stannite-type Cu2ZnSiTe4 was studied in r2SCAN, where its unit cell volume equals 425.4 Å³, its number of formula units Z equals 2 and its volume per atom equals 26.59 Å³. Within PET-OMat-S (machine-learned potential), hexagonal Co6 Ge6 Lu1 in #191 is found to have a unit cell volume of 174.6 Å³ and a number of formula units Z of 1. Within r²SCAN+D3(BJ)-ATM, tetragonal In2 Lu1 Sc3 Zn2 in #107 is found to have a volume of the conventional unit cell of 329.6 Å³, a number of formula units Z of 2 and a volume per atom of 20.60 Å³. Cs3Hg2MnCl9 in R-3m was studied in r²SCAN+U+rVV10, where its volume of the conventional unit cell (hexagonal axes) equals 1322 Å³ and its number of formula units Z equals 3.